At the r²SCAN+U level, Mg2FePtO6 [R3, rhombohedral] (at 300 K) shows a size of cubic forces relative to harmonic forces in per cent for classical thermal motion of 15, a percent of heat-carrying phonon scattering due to four-phonon processes of 4 and a tunnelling contribution as a percentage of thermal conductivity of 3.

According to r²SCAN+rVV10, Sb2Te2S [R-3m, rhombohedral] (at 300 K) has a size of cubic forces relative to harmonic forces in per cent for classical thermal motion of 18, a percent of heat-carrying phonon scattering due to four-phonon processes of 14 and a tunnelling contribution as a percentage of thermal conductivity of 13.

At the DFT (r2SCAN) level, arsenopyrite-type RuSbS (at 300 K) shows a size of cubic forces relative to harmonic forces in per cent for classical thermal motion of 12, a percent of heat-carrying phonon scattering due to four-phonon processes of 2 and a tunnelling contribution as a percentage of thermal conductivity of 0.00.

At the DFT (r2SCAN) level, BaSeO4 [P2_1/c, monoclinic] (at 300 K) shows a size of cubic forces relative to harmonic forces in per cent for classical thermal motion of 16.

According to DFT (r2SCAN), Ta2Pt3S8 [Pbam] (at 600 K) has a size of cubic forces relative to harmonic forces in per cent for classical thermal motion of 21, a percent of heat-carrying phonon scattering due to four-phonon processes of 11 and a tunnelling contribution as a percentage of thermal conductivity of 2.

According to DFT (r2SCAN), perovskite CaTcO3 (at 300 K) has a size of cubic forces relative to harmonic forces in per cent for classical thermal motion of 15, a percent of heat-carrying phonon scattering due to four-phonon processes of 8 and a tunnelling contribution as a percentage of thermal conductivity of 5.

At the DFT (r2SCAN) level, SnSi2O6 [C2/c, monoclinic] (at 300 K) shows a size of cubic forces relative to harmonic forces in per cent for classical thermal motion of 13, a percent of heat-carrying phonon scattering due to four-phonon processes of 8 and a tunnelling contribution as a percentage of thermal conductivity of 2.

According to r²SCAN+rVV10, CsI2Br [Pnma, orthorhombic] (at 300 K) has a size of cubic forces relative to harmonic forces in per cent for classical thermal motion of 27, a percent of heat-carrying phonon scattering due to four-phonon processes of 12 and a tunnelling contribution as a percentage of thermal conductivity of 27.

At the DFT (r2SCAN) level, TiRhAs [F-43m] (at 600 K) shows a size of cubic forces relative to harmonic forces in per cent for classical thermal motion of 19, a percent of heat-carrying phonon scattering due to four-phonon processes of 8 and a tunnelling contribution as a percentage of thermal conductivity of 1.

According to r²SCAN+rVV10, Rb2AgVSe4 [Fddd, orthorhombic] (at 300 K) has a size of cubic forces relative to harmonic forces in per cent for classical thermal motion of 22, a percent of heat-carrying phonon scattering due to four-phonon processes of 28 and a tunnelling contribution as a percentage of thermal conductivity of 28.

At the r²SCAN+rVV10 level, NiPS3 [C2/m] (at 300 K) shows a size of cubic forces relative to harmonic forces in per cent for classical thermal motion of 15, a percent of heat-carrying phonon scattering due to four-phonon processes of 5 and a tunnelling contribution as a percentage of thermal conductivity of 2.

According to DFT (r2SCAN), CuAlSnS4 [Imma, orthorhombic] (at 300 K) has a size of cubic forces relative to harmonic forces in per cent for classical thermal motion of 17, a percent of heat-carrying phonon scattering due to four-phonon processes of 7 and a tunnelling contribution as a percentage of thermal conductivity of 4.

At the r²SCAN+U level, Na2CoGeO4 [Pmn2_1, orthorhombic] (at 300 K) shows a size of cubic forces relative to harmonic forces in per cent for classical thermal motion of 18, a percent of heat-carrying phonon scattering due to four-phonon processes of 8 and a tunnelling contribution as a percentage of thermal conductivity of 3.

At the r²SCAN+U level, 9R-BaMnO3 (at 300 K) shows a size of cubic forces relative to harmonic forces in per cent for classical thermal motion of 15, a percent of heat-carrying phonon scattering due to four-phonon processes of 6 and a tunnelling contribution as a percentage of thermal conductivity of 5.

According to r²SCAN+rVV10, BaCaAg2As2 [P-3m1, trigonal] (at 300 K) has a size of cubic forces relative to harmonic forces in per cent for classical thermal motion of 22, a percent of heat-carrying phonon scattering due to four-phonon processes of 15 and a tunnelling contribution as a percentage of thermal conductivity of 7.

At the r²SCAN+rVV10 level, chalcopyrite MgSnAs2 (at 600 K) shows a size of cubic forces relative to harmonic forces in per cent for classical thermal motion of 26, a percent of heat-carrying phonon scattering due to four-phonon processes of 20 and a tunnelling contribution as a percentage of thermal conductivity of 2.

According to DFT (r2SCAN), Ti2Ni2GeSb [I-42d, tetragonal] (at 600 K) has a size of cubic forces relative to harmonic forces in per cent for classical thermal motion of 22, a percent of heat-carrying phonon scattering due to four-phonon processes of 6 and a tunnelling contribution as a percentage of thermal conductivity of 6.

According to DFT (r2SCAN), LaVO4 [P21/c] (at 300 K) has a size of cubic forces relative to harmonic forces in per cent for classical thermal motion of 15, a percent of heat-carrying phonon scattering due to four-phonon processes of 9 and a tunnelling contribution as a percentage of thermal conductivity of 19.

According to r²SCAN+U, Ba3Fe2O6 [I4/mmm, tetragonal] (at 600 K) has a size of cubic forces relative to harmonic forces in per cent for classical thermal motion of 24, a percent of heat-carrying phonon scattering due to four-phonon processes of 9 and a tunnelling contribution as a percentage of thermal conductivity of 19.

At the r²SCAN+U level, SmCrTeO6 [P-31c, trigonal] (at 300 K) shows a size of cubic forces relative to harmonic forces in per cent for classical thermal motion of 13, a percent of heat-carrying phonon scattering due to four-phonon processes of 4 and a tunnelling contribution as a percentage of thermal conductivity of 4.

At the DFT (r2SCAN) level, Ba2Cu2P2Te2O13 [C2/c, monoclinic] (at 300 K) shows a size of cubic forces relative to harmonic forces in per cent for classical thermal motion of 15, a percent of heat-carrying phonon scattering due to four-phonon processes of 19 and a tunnelling contribution as a percentage of thermal conductivity of 38.

At the DFT (r2SCAN) level, Cd2OS [Cm, monoclinic] (at 300 K) shows a size of cubic forces relative to harmonic forces in per cent for classical thermal motion of 25, a percent of heat-carrying phonon scattering due to four-phonon processes of 17 and a tunnelling contribution as a percentage of thermal conductivity of 3.

At the DFT (r2SCAN) level, Bi2Si3O9 [P6_3/m, hexagonal] (at 600 K) shows a size of cubic forces relative to harmonic forces in per cent for classical thermal motion of 19, a percent of heat-carrying phonon scattering due to four-phonon processes of 19 and a tunnelling contribution as a percentage of thermal conductivity of 29.

According to DFT (r2SCAN), Pt5Al3 [Pbam, orthorhombic] (at 300 K) has a size of cubic forces relative to harmonic forces in per cent for classical thermal motion of 18, a percent of heat-carrying phonon scattering due to four-phonon processes of 11 and a tunnelling contribution as a percentage of thermal conductivity of 12.

At the DFT (r2SCAN) level, B2 TiCo [Pm-3m] (at 600 K) shows a size of cubic forces relative to harmonic forces in per cent for classical thermal motion of 15, a percent of heat-carrying phonon scattering due to four-phonon processes of 27 and a tunnelling contribution as a percentage of thermal conductivity of 1.

At the DFT (r2SCAN) level, Pb2(BO3)F [P63/m] (at 300 K) shows a size of cubic forces relative to harmonic forces in per cent for classical thermal motion of 16.

According to r²SCAN+U, Ba3Fe2NbO9 [P-3m1] (at 300 K) has a size of cubic forces relative to harmonic forces in per cent for classical thermal motion of 17, a percent of heat-carrying phonon scattering due to four-phonon processes of 7 and a tunnelling contribution as a percentage of thermal conductivity of 22.

According to DFT (r2SCAN), ScNbO4 [C2/m, monoclinic] (at 300 K) has a size of cubic forces relative to harmonic forces in per cent for classical thermal motion of 14, a percent of heat-carrying phonon scattering due to four-phonon processes of 8 and a tunnelling contribution as a percentage of thermal conductivity of 5.

At the r²SCAN+rVV10 level, Ba2Ca2BiAsO [I4mm, tetragonal] (at 300 K) shows a size of cubic forces relative to harmonic forces in per cent for classical thermal motion of 16, a percent of heat-carrying phonon scattering due to four-phonon processes of 9 and a tunnelling contribution as a percentage of thermal conductivity of 4.

According to DFT (r2SCAN), Ba2ScGaO5 [Imma, orthorhombic] (at 300 K) has a size of cubic forces relative to harmonic forces in per cent for classical thermal motion of 17, a percent of heat-carrying phonon scattering due to four-phonon processes of 12 and a tunnelling contribution as a percentage of thermal conductivity of 15.

At the DFT (r2SCAN) level, Ag6SiO4(SeO4) [I4_1/amd, tetragonal] (at 300 K) shows a size of cubic forces relative to harmonic forces in per cent for classical thermal motion of 18, a percent of heat-carrying phonon scattering due to four-phonon processes of 19 and a tunnelling contribution as a percentage of thermal conductivity of 34.

At the DFT (r2SCAN) level, monoclinic HfO2 (at 600 K) shows a size of cubic forces relative to harmonic forces in per cent for classical thermal motion of 17, a percent of heat-carrying phonon scattering due to four-phonon processes of 7 and a tunnelling contribution as a percentage of thermal conductivity of 10.